Within LDA+U+SOC, half-Heusler titanium cobalt antimonide is found to have a volume of the conventional unit cell of 188.7 Å³ and a number of formula units Z of 4.
NaLiLaScTe$_{4}$ in No. 10 was studied in PET-OMat-S (machine-learned potential), where its volume of the conventional unit cell (Z = 1) equals 243.7 Å³.
Pd2InGaSn2 in P-4m2 was studied in PET-OMat-S (machine-learned potential), where its volume of the conventional unit cell (6 atoms) equals 131.5 Å³.
the V-Mo-Ir compound VMoIr$_{10}$ in No. 44 was studied in r²SCAN, where its volume of the conventional unit cell equals 341.8 Å³, its number of formula units Z equals 2 and its volume per atom equals 14.24 Å³.
Within HSEsol, hexagonal iron monogermanide in No. 191 is found to have a volume of the conventional unit cell of 89.94 Å³, a number of atoms in the cell of 6 and a volume per atom of 14.99 Å³.
the Fe-Ru compound FeRu in No. 221 was studied in GGA-PBEsol, where its volume of the conventional unit cell (Z = 1) equals 24.87 Å³ and its volume per atom equals 12.43 Å³.
Mn$_{6}$Ni$_{16}$As$_{7}$ (manganese nickel arsenide) in No. 225 was studied in GGA-PBE, where its volume of the conventional unit cell (Z = 4) equals 1452 Å³ and its volume per atom equals 12.52 Å³.
C$_{10}$H$_{10}$Br$_{4}$N$_{2}$Zn in No. 14 was studied in rVV10, where its volume of the conventional unit cell equals 1471 Å³ and its number of formula units Z equals 4.
Sr$_{11}$Mg$_{2}$Si$_{10}$ (strontium magnesium silicide) in No. 12 was studied in r²SCAN, where its volume of the conventional unit cell equals 1289 Å³ and its number of atoms in the cell equals 46.
SnGe$_{4}$Se$_{6}$ in No. 12 was studied in HSE, where its volume of the conventional unit cell (22 atoms) equals 557.8 Å³.
Within PET-OMat-S (machine-learned potential), HfIr2Ga in I4/mmm is found to have a volume of the conventional unit cell of 126.9 Å³ and a number of formula units Z of 2.
Within r²SCAN, the Co-Ga-Sn compound CoGaSn in No. 12 is found to have a volume of the conventional unit cell (Z = 4) of 194.9 Å³.
Within GGA-PBEsol, 6R-calcium disilicide is found to have a volume of the conventional unit cell (hexagonal axes, 18 atoms) of 382.7 Å³ and a volume per atom of 21.26 Å³.
NiCu2Al3 in Cmmm was studied in MACE-MPA-0 (machine-learned potential), where its volume of the conventional unit cell equals 152.3 Å³, its number of atoms in the cell equals 12 and its volume per atom equals 12.69 Å³.
AgInTe$_{2}$ (silver indium ditelluride) in No. 115 was studied in GGA-PBEsol, where its volume of the conventional unit cell (4 atoms) equals 132.0 Å³.
K$_{2}$Pd$_{3}$Te$_{4}$ (potassium palladium telluride) in No. 70 was studied in MACE-MPA-0 (machine-learned potential), where its volume of the conventional unit cell (72 atoms) equals 2201 Å³.
Within r²SCAN, the Mg-Zr compound Mg$_{5}$Zr$_{3}$ in No. 65 is found to have a volume of the conventional unit cell of 360.3 Å³ and a number of formula units Z of 2.
the Zn-Ga-Al compound ZnGaAl in No. 216 was studied in r²SCAN, where its volume of the conventional unit cell equals 210.4 Å³ and its number of atoms in the cell equals 12.
AgMg$_{2}$GaSe$_{2}$S$_{2}$ in No. 31 was studied in r²SCAN, where its volume of the conventional unit cell equals 380.4 Å³, its number of formula units Z equals 2 and its volume per atom equals 23.77 Å³.
CdTlAs$_{3}$O$_{6}$ in No. 146 was studied in GGA-PBEsol, where its volume of the conventional unit cell (hexagonal axes) equals 639.9 Å³ and its number of atoms in the cell equals 33.
the Au-Cu compound AuCu$_{3}$ in No. 166 was studied in MACE-MPA-0 (machine-learned potential), where its volume of the conventional unit cell (hexagonal axes) equals 163.2 Å³ and its number of formula units Z equals 3.
Within r²SCAN, CrGa4Ge in C2/m is found to have a volume of the conventional unit cell (144 atoms) of 2683 Å³.
BaMgSn$_{2}$Se$_{6}$ (barium magnesium tin selenide) in No. 14 was studied in r2SCAN+rVV10, where its volume of the conventional unit cell (Z = 4) equals 1216 Å³.
the Dy-Ag-Pb compound DyAgPb in No. 186 was studied in r²SCAN, where its volume of the conventional unit cell equals 151.1 Å³ and its number of atoms in the cell equals 6.
HgTl2PbBr4 in C2/m was studied in SevenNet-l3i5 (machine-learned potential) (remark: doubtful: it relaxed to a cell whose proportions differ from the given one's by over 8%), where its volume of the conventional unit cell equals 621.4 Å³ and its number of atoms in the cell equals 16.
Within HSE, La$_{2}$AgF$_{8}$ (lanthanum silver fluoride) in No. 12 is found to have a volume of the conventional unit cell (Z = 2) of 378.6 Å³.
Within r2SCAN+D3(BJ)-ATM, Zn$_{2}$HfSiO$_{6}$ in No. 146 is found to have a volume of the conventional unit cell (hexagonal axes) of 297.0 Å³ and a number of atoms in the cell of 30.
Within r2SCAN+rVV10, Si$_{2}$Bi$_{2}$Se in No. 10 is found to have a volume of the conventional unit cell (80 atoms) of 2205 Å³.
CoIr$_{2}$Te$_{4}$ (cobalt iridium telluride) in No. 227 was studied in r²SCAN, where its volume of the conventional unit cell equals 1357 Å³ and its number of formula units Z equals 8.
Within GGA-PBEsol, TaNb$_{3}$B$_{4}$ (tantalum niobium boride) in No. 221 is found to have a volume of the conventional unit cell of 95.54 Å³ and a number of formula units Z of 1.
Within r2SCAN+U, Cu$_{2}$O (dicopper oxide) in No. 12 is found to have a volume of the conventional unit cell of 309.1 Å³ and a number of formula units Z of 8.
Within r²SCAN, CsRbLi2S2 in P4mm is found to have a volume of the conventional unit cell (6 atoms) of 149.8 Å³.